Calculated properties

Li5H4 (P-3m1); r²SCAN+rVV10; contrast of the reflectance between polarisations at 633 nm 17 points
HfSBr (R3m), wavelength: 633, thickness: 10; r2SCAN meta-GGA; contrast of the reflectance between polarisations at 633 nm 2 points